Q: What does r2SCAN with HSE06 band edges give for an iron monovacancy in RuFeTiSi in F-43m, no. 216 (under the most favorable growth conditions for the defect) (remark: further charges may be stable)?
A: The defect formation energy with E_F halfway between the VBM and CBM is 0.33 eV.

Q: What does r2SCAN with HSE06 band edges give for Zn vacancy in HgZnS2 in Pmn21 (in the growth that favours it most)?
A: The defect formation energy with E_F halfway between the VBM and CBM is 1.29 eV.

Q: What does r2SCAN+rVV10 with HSE06 band edges give for an oxygen atom occupying a phosphorus lattice site in BiZnSr2P in P21/m, no. 11 (under the most favorable growth conditions for the defect)?
A: The defect formation energy with E_F halfway between the VBM and CBM is 1.64 eV.

Q: What does r2SCAN+rVV10 with HSE06 band edges give for an antimony monovacancy in Ca2Sb2S5 in P21/c, no. 14 (crystallographic site 4e at (0.12, 0.74, 0.57), synthesis conditions most favoring the defect)?
A: The defect formation energy with E_F halfway between the VBM and CBM is 0.95 eV.

Task: estimate the r2SCAN+rVV10 with HSE06 band edges result for Pr on Ba's site in perovskite BaZrS3 in Pnma (in the growth that favours it most).
Answer: defect formation energy with E_F halfway between the VBM and CBM -0.80 eV

Q: What does r2SCAN with HSE06 band edges give for N on O's site in Zr2WO4(PO4)2 in Pbcn (site 8d at 0.07 0.35 0.87, in the growth that favours it most)?
A: The defect formation energy with E_F halfway between the VBM and CBM is 3.17 eV.

Q: What does r2SCAN+rVV10 with HSE06 band edges give for a molybdenum monovacancy in ordered W0.5Mo0.5S2 in Cmm2, no. 35 (under the most favorable growth conditions for the defect) (remark: further charges may be stable)?
A: The defect formation energy with E_F halfway between the VBM and CBM is 3.51 eV.

Task: estimate the r2SCAN with HSE06 band edges result for an indium-on-molybdenum antisite defect in Mo2InBi3O12 in C2/c, no. 15 (under the most favorable growth conditions for the defect).
Answer: defect formation energy with E_F halfway between the VBM and CBM 2.00 eV

Q: What does r2SCAN with HSE06 band edges give for Li on Sr's site in scheelite SrWO4 in I41/a (in the growth that favours it most)?
A: The defect formation energy with E_F halfway between the VBM and CBM is 0.76 eV.

Q: What does r2SCAN+rVV10 with HSE06 band edges give for a neodymium atom occupying an indium lattice site in luzonite-type In0.75Ga0.25As in P-43m, no. 215 (under the most favorable growth conditions for the defect)?
A: The defect formation energy with E_F halfway between the VBM and CBM is 2.13 eV.

Q: What does r2SCAN with HSE06 band edges give for an aluminum atom occupying a silicon lattice site in K2Si2O5 in Cc, no. 9 (4a site at x = 0.1, y = 0.27, z = 0.22, growth conditions giving the lowest defect formation energy)?
A: The defect formation energy with E_F halfway between the VBM and CBM is 0.81 eV.

Q: What does r2SCAN with HSE06 band edges give for a tin atom occupying an antimony lattice site in schafarzikite-type MgSb2O4 (under the most favorable growth conditions for the defect) (remark: further charges may be stable)?
A: The defect formation energy with E_F halfway between the VBM and CBM is 1.28 eV.

Task: estimate the r2SCAN with HSE06 band edges result for a sulfur-on-cadmium antisite defect in ordered Cd0.8Zn0.2S in R3m, no. 160 (3a site at x = 0, y = 0, z = 0.2, growth conditions giving the lowest defect formation energy).
Answer: defect formation energy with E_F halfway between the VBM and CBM 2.09 eV

Q: What does r2SCAN+rVV10 with HSE06 band edges give for a bromine monovacancy in InKBr3 in P-3, no. 147 (at (0.09, 0.39, 0.12), Wyckoff 6g, synthesis conditions most conducive to this defect)?
A: The defect formation energy with E_F halfway between the VBM and CBM is 0.36 eV.

Q: What does r2SCAN with HSE06 band edges give for C on P's site in AlSiP3 in Pnma (site 8d at 0.11 0.06 0.61, in the growth that favours it most)?
A: The defect formation energy with E_F halfway between the VBM and CBM is 1.98 eV.

Task: estimate the r2SCAN with HSE06 band edges result for a silver monovacancy in TaAgO3 in R-3c, no. 167 (in equilibrium with the competing phases the host would decompose into) (remark: further charges may be stable).
Answer: defect formation energy with E_F halfway between the VBM and CBM -0.06 eV

Task: estimate the r2SCAN with HSE06 band edges result for an aluminum atom occupying a zinc lattice site in Zn3P2S8 in P-4n2, no. 118 (Wyck. 4h, x/a = 0, y/b = 0.5, z/c = 0.02, allowed chemical potentials that minimize the defect's E_f).
Answer: defect formation energy with E_F halfway between the VBM and CBM 1.13 eV

Task: estimate the r2SCAN with HSE06 band edges result for an yttrium-on-strontium antisite defect in Y2SrO4 in Fd-3m, no. 227 (under the most favorable growth conditions for the defect) (remark: further charges may be stable).
Answer: defect formation energy with E_F halfway between the VBM and CBM -1.23 eV

Q: What does r2SCAN+rVV10 with HSE06 band edges give for O on As's site in Li2Ba2SbAs in P-6m2 (in the growth that favours it most)?
A: The defect formation energy with E_F halfway between the VBM and CBM is 1.84 eV.

Q: What does r2SCAN with HSE06 band edges give for a bromine monovacancy in Bi2NdO4Br in P4/mmm, no. 123 (under the most favorable growth conditions for the defect)?
A: The defect formation energy with E_F halfway between the VBM and CBM is -0.58 eV.

Q: What does r2SCAN with HSE06 band edges give for an arsenic monovacancy in FeAs4 in C2221, no. 20 (8c site (0.22, 0.48, 0.7), most favorable growth conditions for this defect)?
A: The defect formation energy with E_F halfway between the VBM and CBM is 1.73 eV.

Q: What does r2SCAN with HSE06 band edges give for a nickel atom occupying a rhodium lattice site in RhSr2SbO6 in P21/c, no. 14 (under the most favorable growth conditions for the defect) (remark: further charges may be stable)?
A: The defect formation energy with E_F halfway between the VBM and CBM is -0.22 eV.

Q: What does r2SCAN+rVV10 with HSE06 band edges give for a fluorine atom occupying a selenium lattice site in monoclinic InSe in C2/m, no. 12 (under the most favorable growth conditions for the defect)?
A: The defect formation energy with E_F halfway between the VBM and CBM is 0.64 eV.

Q: What does r2SCAN with HSE06 band edges give for an oxygen monovacancy in GaAg2BO4 in I-4, no. 82 (in equilibrium with the competing phases the host would decompose into) (remark: further charges may be stable)?
A: The defect formation energy with E_F halfway between the VBM and CBM is 1.91 eV.

Task: estimate the r2SCAN with HSE06 band edges result for a nitrogen atom occupying an oxygen lattice site in cubic In2Ge2O7 (8a site at x = 0.12, y = 0.12, z = 0.12, growth conditions giving the lowest defect formation energy) (remark: further charges may be stable).
Answer: defect formation energy with E_F halfway between the VBM and CBM 2.65 eV

Q: What does r2SCAN with HSE06 band edges give for hydrogen at an interstitial site in beta-LaS2 (under the most favorable growth conditions for the defect)?
A: The defect formation energy with E_F halfway between the VBM and CBM is 0.73 eV.

Q: What does r2SCAN with HSE06 band edges give for an oxygen monovacancy in AuLaO in P4/nmm, no. 129 (under the most favorable growth conditions for the defect) (remark: The perfect crystal gains by a distortion that a defect or a carrier set off in another calculation, so it is probably unstable at 0 K, and these numbers are for the undistorted form; Its formation energy is below zero at every Fermi level, so either the crystal takes up this defect in bulk, or a competing phase that would limit it isn't listed)?
A: The defect formation energy with E_F halfway between the VBM and CBM is -0.48 eV.

Task: estimate the r2SCAN with HSE06 band edges result for Ba vacancy in Ba4PtTi2O10 in Cmce (site 8f at 0 0.23 0.1, in the growth that favours it most) (remark: further charges may be stable).
Answer: defect formation energy with E_F halfway between the VBM and CBM 0.80 eV

Q: What does r2SCAN with HSE06 band edges give for Cl on O's site in HfZr3O8 in I-42m (site 8i at 0.25 0.25 0.85, in the growth that favours it most)?
A: The defect formation energy with E_F halfway between the VBM and CBM is 1.29 eV.

Q: What does r2SCAN with HSE06 band edges give for an arsenic atom occupying a germanium lattice site in ordered Ge0.3125Si0.6875 in Cm, no. 8 (2a site at x = 0.87, y = 0, z = 0.06, growth conditions giving the lowest defect formation energy)?
A: The defect formation energy with E_F halfway between the VBM and CBM is 0.45 eV.

Task: estimate the r2SCAN+rVV10 with HSE06 band edges result for an oxygen atom occupying an antimony lattice site in hexagonal antiperovskite Ba3SbN in P63/mmc, no. 194 (under the most favorable growth conditions for the defect) (remark: further charges may be stable).
Answer: defect formation energy with E_F halfway between the VBM and CBM 2.04 eV

Q: What does r2SCAN with HSE06 band edges give for a chlorine atom occupying an oxygen lattice site in HfCa2O4 in Pbam, no. 55 (at (0.23, 0.04, 0), Wyckoff 4g, synthesis conditions most conducive to this defect) (remark: further charges may be stable)?
A: The defect formation energy with E_F halfway between the VBM and CBM is 0.14 eV.